rhombohedral HgMnS2 (space group R-3m, No. 166) by r²SCAN => magnetic ordering temperature in the mean-field approximation 227 K, Curie–Weiss temperature 158 K, bandwidth of spin-wave excitations 68 meV
interface of AlAsP (12.5% P) with InGaP (50% In), pseudomorphic on AlAs0.875P0.125(001) by HSE06 + SOC => conduction band offset ΔEc (positive if lower in AlAs0.875P0.125) 0.105 eV, valence band offset ΔEv (positive if lower in In0.5Ga0.5P) -0.147 eV, computed band gap of AlAs0.875P0.125 1.990 eV, computed band gap of In0.5Ga0.5P 1.949 eV
rhombohedral Bi2MgTe4 (space group R-3m, No. 166), electrons as charge carriers by HSE06 + SOC => Seebeck coefficient at 900 K and a carrier concentration of 1e+18 cm⁻³ -95 μV K⁻¹, Seebeck coefficient at 900 K and a carrier concentration of 1e+19 cm⁻³ -157 μV K⁻¹, Seebeck coefficient at 900 K and a carrier concentration of 1e+20 cm⁻³ -138 μV K⁻¹
B19 MoPt, -0.5% strain applied along the [100] axis by r²SCAN => volume per atom 15.1 Å^3/atom
cubic manganese (space group I-43m, No. 217), (110) face, outermost layer 2 Mn, subsurface 2 Mn and Mn by r²SCAN => direction-averaged surface stress (tensile positive) 0.4 N/m
tetragonal YTiNi2 (space group P4/mmm, No. 123) by r²SCAN => mean Bader charge on yttrium atoms 1.41 e, mean Bader charge on titanium atoms 1.36 e, mean Bader charge on nickel atoms -1.39 e
film of ZnO(10-10) on HfO2(001) [Pbca] by r2SCAN+rVV10 with HSE06 band edges => valence band offset ΔEv (positive if lower in HfO2) 1.71 eV, conduction band offset ΔEc (positive if lower in HfO2) -1.78 eV; vs experiment: the interface of ZnO with HfO2: conduction band offset 2.29 eV (HfO2's edge is the higher)
Bi2CN2O2 (space group P63/mmc) by GAM => K0 88 GPa
Cs2LiCrH6 (space group P-3m1) by WC => net spin moment 0.30 μB per atom
rhombohedral Sc2PbTiO6 (space group R3, No. 146), biaxially strained by +1.2% in the (0001) plane by r²SCAN (remark: without LO-TO splitting) => top zone-centre optical mode 669 cm-1
zinc metagermanate ilmenite, Cr(Zn) defect, on 1 of 8 sublattice sites by mTASK => total magnetization of the cell 3.995 μB, largest local magnetic moment (spin contribution) 3.854 μB
triclinic H2CuSeO5 (space group P-1, No. 2), F(O) defect (site 5 of 5), on 1 of 20 sublattice sites by PBEsol => substitution energy -0.69 eV
monoclinic Li3BaP2 (space group C2/m, No. 12) by HSE06 => computed smallest direct band-gap energy Eg,dir 1.19 eV, computed band-gap energy (incl. SOC) 1.03 eV
tetragonal MgHf2Nb (space group P4/mmm, No. 123) by r²SCAN => Hf 5d partial density of states at the Fermi level per eV per Hf atom 1.07, Nb 4d partial density of states at the Fermi level per eV per Nb atom 1.28
monoclinic Cu2HgSnSSe3 (space group Cm, No. 8), Bi(Se) defect (site 1 of 2), on 1 of 12 sublattice sites by r²SCAN => substitution energy 1.41 eV
tetragonal ordered LaPt2Sn0.5Si1.5 (space group P-4m2, No. 115) by r²SCAN => electronic DOS at the Fermi energy 0.54 per eV per atom
Ag2TeS3 (space group Cc) by r²SCAN => highest lattice vibrational frequency 367 cm-1, highest long-wavelength LO phonon frequency ωLO 367 cm-1, ⟨ωph⟩ 151 cm-1, Debye temperature ΘD based on the mean phonon frequency ⟨ω⟩ 289 K, largest phonon band gap 61 cm-1, zero-point vibrational energy (ZPVE) 28.0 meV atom⁻¹
tetragonal Cu3CrS4 (space group I-42m, No. 121) by r²SCAN => Cu 3d partial density of states at the Fermi level per eV per Cu atom 0.42, Cr 3d partial density of states at the Fermi level per eV per Cr atom 0.55, S 3p partial density of states at the Fermi level per eV per S atom 0.40
SrAg2SnBr6 (space group R-3) by r2SCAN+rVV10 => volume per atom 31.2 Å^3/atom
anosovite-type tantalum(V) nitride, -3% strain applied along the [100] axis by r²SCAN => computed minimum vertical band gap 1.878 eV
perovskite SrBiO3, Cl(O) defect, defect on 4e at 0.34, 0.04, 0.24, at the chemical potentials of the phases the host would decompose to by r2SCAN with HSE06 band edges (remark: further charges may be stable) => defect formation energy E^f for a mid-gap Fermi level 2.52 eV
tetragonal TiTaCoAl5 (space group P4/mmm, No. 123) by HSE06 (remark: not the ground state) => stiffness matrix element C13 67.36 GPa, stiffness matrix element C33 228.4 GPa, stiffness matrix element C44 101.0 GPa, largest local magnetic moment (spin contribution) 2.415 μB, ν (Hill average) 0.218, polycrystalline longitudinal sound velocity 6.542 km s⁻¹
tetragonal BaSn2BrF5 (space group P4/nmm, No. 129) by r²SCAN => Vzz at the Ba nucleus -2.78 ×10²¹ V/m², asymmetry parameter of the electric field gradient at Ba 0.00, Ba quadrupolar coupling magnitude 15.9 MHz, highest pure quadrupole resonance frequency of barium 7.94 MHz, Vzz at the Br nucleus -1.29 ×10²¹ V/m², asymmetry parameter of the electric field gradient at Br 0.00
trigonal Hg3PF6 (space group P-31m, No. 162) by r²SCAN => heat of formation -2.00 eV/atom
tetragonal Sc2PdAu (space group P4/mmm, No. 123) by r²SCAN => G 37.7 GPa, Young's modulus 102 GPa, Poisson ratio (ν) 0.36, crystallographic density Dx 8.76 g/cm^3, modulus of hydrostatic compression 119 GPa, A^U 0.11
BaGa (space group Pnma) by r²SCAN => heat of formation -0.46 eV/atom
monoclinic ordered In0.25Al0.125Ga0.625P0.75Sb0.25 (space group Pm, No. 6) by r²SCAN => cell parameter a 7.029 angstrom, lattice parameter b 4.059 angstrom, cell length c 13.52 angstrom, crystallographic density Dx 4.521 g/cm^3, avg. NN distance rNN 2.425 angstrom, β (conventional cell) 100.0 °
tetragonal Cs2CuHgF6 (space group I4/mmm, No. 139) by r²SCAN => electron mass m* in the basal (ab) plane 2.3 m0, effective electron mass in the c direction 3.9 m0
Pt(111)/ZrNi3(10-10) interface by r2SCAN+rVV10 => interface separation energy 4.69 J/m2, minimum distance across the interface d_min 2.39 angstrom, Φ(Pt) − Φ(ZrNi3) 0.897 eV
orthorhombic GaRhS3 (space group Pnma, No. 62), electrons as charge carriers by r2SCAN + SOC => Seebeck coefficient at 600 K and a carrier concentration of 1e+18 cm⁻³ -766 μV K⁻¹, Seebeck coefficient at 600 K and a carrier concentration of 1e+19 cm⁻³ -568 μV K⁻¹, Seebeck coefficient at 600 K and a carrier concentration of 1e+20 cm⁻³ -371 μV K⁻¹, Seebeck coefficient at 600 K and a carrier concentration of 1e+21 cm⁻³ -184 μV K⁻¹
rhombohedral magnesium hafnate (space group R3c, No. 161) by HSE06 => computed Eg 6.93 eV
WTe2 on PtTeSe by r2SCAN+rVV10 => interlayer binding energy per unit area 16.89 meV/Å^2, interlayer spacing 3.581 angstrom, interface dipole energy -0.344 eV